Calculated properties

We ran r2SCAN on MgNbH4 (space group P4/mmm) and found that its bulk modulus B_0 is 109 GPa.
When C13H14N2O4 (space group P21, #4) is calculated with r2SCAN+rVV10, the carbon 2p occupation number per atom is 2.6, the occupied C 2p band center relative to the valence band maximum is -5.81 eV, the hydrogen 1s occupation number per atom is 0.6, the occupied H 1s band center relative to the valence band maximum is -6.13 eV, the oxygen 2p occupation number per atom is 4.5 and the occupied O 2p band center relative to the valence band maximum is -4.47 eV.
When Cs2CeGe2O6 (space group R-3m) is calculated with r2SCAN+U, the shortest Ge–O distance is 1.77 Å, the shortest Ce–O distance is 2.26 Å and the shortest Cs–O distance is 3.16 Å.
When the La-Sn compound La2Sn3 (space group P4/mbm, #127) is calculated with r2SCAN, the ħω_p is 2.91 eV, the root mean square (RMS) electron velocity on the Fermi surface is 4.46 ×10⁵ m/s, the resistivity–mean free path product (ρλ) is 29.0 ×10⁻¹⁶ Ω m², the lowest free-carrier plasma energy is 2.57 eV, the largest intraband plasma frequency is 3.06 eV and the figure of merit ρλ along the optimal transport axis is 28.9 ×10⁻¹⁶ Ω m².
We ran HSE12s on ZrIr2Pd (space group P4/mmm) and found that its frequency of the lowest Γ-point optical mode (negative values denote imaginary frequencies) is 131.1 cm^-1.
When beryllium telluride (space group R-3m, #166) (T = 300 K) is calculated with r2SCAN+rVV10, the phononic part of the thermal conductivity for heat flow along the crystallographic a axis is 30 W m⁻¹ K⁻¹, the κ_L,b is 30 W m⁻¹ K⁻¹ and the c-axis lattice thermal conductivity is 2.2 W m⁻¹ K⁻¹.
When Na2Ta4O11 (sodium tantalum oxide) (space group R-3c, #167) is calculated with r2SCAN (remark: without LO-TO splitting), the highest-frequency Γ mode without LO–TO splitting is 892 cm^-1.
We ran HSE06 on MgFeCrO4 (space group P4122) and found that its largest sphere-integrated Fe moment magnitude is 3.85 μB, its largest sphere-integrated Cr moment magnitude is 2.39 μB and its largest sphere-integrated O moment magnitude is 0.15 μB.
When BaLaMg2Sn2 (space group P-3m1) is calculated with r2SCAN, the size of the La NMR quadrupolar coupling C_Q is 1.43 MHz, the maximum lanthanum nuclear quadrupole resonance (NQR) frequency is 0.307 MHz, the EFG V_zz (Mg) is 2.28 ×10²¹ V/m², the quadrupole asymmetry parameter for magnesium is 0.00, the size of the Mg NMR quadrupolar coupling C_Q is 11.0 MHz and the maximum magnesium nuclear quadrupole resonance (NQR) frequency is 3.29 MHz.
We ran HSE06 + SOC on free carriers (electrons) in ZnGaAlTe4 (zinc gallium aluminum telluride) (space group I-4, #82) and found that its S (300 K, doping 1e+18 cm⁻³) is -375 uV/K, its S (300 K, doping 1e+19 cm⁻³) is -188 uV/K, its S (300 K, doping 1e+20 cm⁻³) is -61 uV/K and its S (300 K, doping 1e+21 cm⁻³) is -35 uV/K.
We ran HSE06 + SOC on free carriers (electrons) in kesterite Ag2ZnSiSe4 and found that its S (900 K, doping 1e+18 cm⁻³) is -400 uV/K, its S (900 K, doping 1e+19 cm⁻³) is -211 uV/K and its S (900 K, doping 1e+20 cm⁻³) is -74 uV/K.
We ran rVV10 on Bi3AsS3Te3 (space group Pm) (on the lattice of Bi3SbS3Te3) and found that its frequency of the lowest Γ-point optical mode (negative values denote imaginary frequencies) is -139.8 cm^-1.